Calculated properties

compound & symmetry & system & method & remark & result \\
\hline
baddeleyite (zirconia) & - & C–Ta complex ($\mathrm{C_{O}}$–$\mathrm{Ta_{Zr}}$) & HSE06 hybrid DFT & the host may rearrange around C_O–Ta_Zr(+7); C_O–Ta_Zr(+7) may not be converged & metastable transition level above valence band (+7/+6) 2.81 eV; metastable transition level below conduction band (+7/+6) 2.40 eV \\
SrCF & C2/m & electrons & r2SCAN + SOC & - & Seebeck coefficient at 600 K (doping 1e+18 per cm³) -659 μV/K; Seebeck coefficient at 600 K (doping 1e+19 per cm³) -461 μV/K; Seebeck coefficient at 600 K (doping 1e+20 per cm³) -268 μV/K; Seebeck coefficient at 600 K (doping 1e+21 per cm³) -109 μV/K \\
Pt$_7$Cr & I4/mmm & - & WC & doubtful & magnetic moment 0.32 μB per atom \\
cupric oxide & P4$_2$/mmc & [001] axis strained uniaxially by -2.4% & PBEsol+DMFT & - & calculated band gap 2.48 eV \\
PbIn$_2$BaO$_6$ & R-3 & - & HSE06+BSE & - & binding energy of the lowest direct exciton 0.523 eV; refractive index at 589 nm with excitons 2.069 \\
Ag2MgTiSe4 & I-4 & electrons & HSE06 + SOC & - & Seebeck coefficient at 900 K (doping 1e+18 per cm³) -744 μV/K; Seebeck coefficient at 900 K (doping 1e+19 per cm³) -546 μV/K; Seebeck coefficient at 900 K (doping 1e+20 per cm³) -348 μV/K; Seebeck coefficient at 900 K (doping 1e+21 per cm³) -158 μV/K \\
MoWSe$_4$ & P-6m2 & - & r2SCAN meta-GGA & - & refractive indices for light polarised (across c) 3.897; refractive indices for light polarised (along c) 2.557 \\
titanium dioxide(B) & C2/m & substitutional Ni on the Ti site ($\mathrm{Ni_{Ti}}$), 4i site at (0.1, 0, 0.21), under the growth conditions most favorable for the defect & r2SCAN with HSE06 band edges & - & formation energy with Fermi level in mid gap 1.72 eV \\
InZnDy & P6$_3$/mmc & - & r2SCAN meta-GGA & - & field gradient Vzz (Zn) 5.45 ×10²¹ V/m²; field gradient's asymmetry (Zn) 0.00; quadrupole coupling size (Zn) 16.1 MHz; highest NQR line (Zn) 4.82 MHz; field gradient Vzz (In) 8.07 ×10²¹ V/m²; field gradient's asymmetry (In) 0.00 \\
trigonal CsTa3O6(SeO3)2 & P-3m1, trigonal & - & r2SCAN meta-GGA & has imaginary modes & highest polar longitudinal frequency 985 cm-1 \\
Zr0.625Ce0.375O2 & P42/nmc & random alloy & HSE06 hybrid DFT & - & calculated band gap with spin-orbit coupling 3.59 eV \\
TaMoO4 & I41md & - & r2SCAN+D3(BJ)-ATM & - & formation energy -2.50 eV per atom \\
SnZnAsP & I2$_1$2$_1$2$_1$ & substitutional C on the P site ($\mathrm{C_{P}}$), at the allowed chemical potentials that minimize its formation energy & r2SCAN with HSE06 band edges & - & formation energy with Fermi level at valence band top (charge 0) 2.95 eV; formation energy with Fermi level at valence band top (charge -1) 2.97 eV \\
UK$_5$S$_5$ & C2/m & - & r2SCAN+rVV10 & - & volume 30.6 Å³ per atom \\
YGe(010) [Cmcm]/potassium telluride (111) [Fm-3m] interface, coincidence cell 2 & - & - & r2SCAN+rVV10 & - & shortest distance across 3.15 Å; interface dipole 2.07 eV \\
CrMo2Te4Se2 & R3m & - & r2SCAN+rVV10 & - & nearest neighbours (Cr–Se) 2.51 Å; nearest neighbours (Mo–Te) 2.71 Å \\